Simulation summary

[r2SCAN shifted to the HSE06 gap] cubic TiLi3NaS4 (P-43m): absorption threshold for vertical transitions at α = 10 μm⁻¹ = 4.16 eV, direct contribution to the absorption coefficient at 589 nm = 0.00 per μm, ideal solar cell efficiency for a 0.5 μm thick absorber with direct absorption only = 0.0 %